{"formula": "IrSi2TiY2", "sg": "P-4m2", "xc": "PBEsol+DMFT", "largest screened d-shell local moment in the paramagnetic phase [μ_B]": 0.174, "largest instantaneous d-shell magnetic moment [μ_B]": 1.591, "quasiparticle mass renormalization": 1.048}
{"formula": "AlCu2Ti2", "sg": "P42/mnm", "xc": "r²SCAN", "shortest Cu–Cu distance [Å]": 2.44, "shortest Ti–Cu distance [Å]": 2.51, "shortest Cu–Al distance [Å]": 2.67}
{"formula": "Mg6PdSn", "sg": "P4/mmm", "xc": "r²SCAN", "width of the hyperbolic region [eV]": 0.00, "interband ε_2 averaged over 800–2500 nm": 48}
{"formula": "P4PtSi4", "sg": "P1", "case": "As substituting for P (site 3 of 4), with 12.5% arsenic", "xc": "r²SCANh", "remark": "doubtful", "computed widest band gap in the vicinity of the Fermi level [eV]": 0.546, "computed HOMO-LUMO energy gap ΔE_HL [eV]": 0.546}
{"formula": "Se2TeZr2", "sg": "Immm", "xc": "r²SCAN+rVV10", "ratio of absorption cross-section to particle volume for a small sphere suspended in water at wavelengths of 400 to 700 nm [μm²/μm³]": 20, "ratio of absorption cross-section to particle volume for a small sphere suspended in water at wavelengths of 700 to 1350 nm [μm²/μm³]": 11}
{"formula": "CrLaSi", "sg": "Pnma", "xc": "r²SCAN", "bulk modulus B [GPa]": 70}
{"formula": "Al6BaIr", "sg": "P4/mmm", "xc": "r²SCAN", "colour parameter L*": 75, "color coordinate a*": -1, "CIELAB b*": 0.00, "chroma in the CIE L*a*b* colour space": 1}
{"formula": "C2H8CoMoN2O4", "sg": "P21/c", "xc": "r²SCAN+rVV10", "average net Bader charge per N atom [e]": -1.15, "average net Bader charge per H atom [e]": 0.23, "average net Bader charge per Co atom [e]": 1.41, "average net Bader charge per Mo atom [e]": 2.68, "average net Bader charge per C atom [e]": 0.34, "average net Bader charge per O atom [e]": -1.07}
{"formula": "Al12CuTb4", "sg": "Im-3m", "xc": "r²SCAN", "G [GPa]": 64, "Young modulus [GPa]": 152}
{"formula": "Mn(BH4)2 (manganese borohydride)", "sg": "P-4n2", "xc": "r²SCAN+SOC", "E_MCA [meV per magnetic atom]": -0.016}
{"formula": "Mg2SnS4", "sg": "Pnma", "case": "Al on Sn's site, in the growth that favours it most", "xc": "r²SCAN with HSE06 band edges", "defect formation energy at the valence band maximum (q = +1) [eV]": 0.90, "defect formation energy at the valence band maximum (q = 0) [eV]": 1.03, "defect formation energy at the valence band maximum (q = -1) [eV]": 1.79}
{"formula": "IrMgZn2(100) slab", "sg": "I4/mmm", "case": "d_slab = 5.7 Å", "xc": "LDA", "vacuum work function [eV]": 4.2}
{"formula": "AlOCl", "sg": "Pca21", "case": "at 300 K", "xc": "r²SCAN+rVV10", "median mean free path Λ of thermal energy carriers [nm]": 8.0, "median group speed of heat-conducting phonon modes [km s⁻¹]": 3.7, "median τ_ph (heat carriers) [ps]": 2.4}
{"formula": "Cu2LaLuO2S2", "sg": "P4mm", "xc": "MACE-MPA-0+D3(BJ) (machine-learned potential)", "min. optical phonon freq. at Γ (imag. as negative) [cm-1]": 46.72}
{"formula": "CuZnCr4Te8", "sg": "F-43m", "xc": "r²SCAN+rVV10", "N(E_F) including spin-orbit coupling [per eV per atom]": 0.21}
{"formula": "Re3Si4Te3", "sg": "Im-3m", "xc": "HSEsol, of the electrons alone, at long wavelengths", "birefringence": 0.000, "refractive index n": 4.340}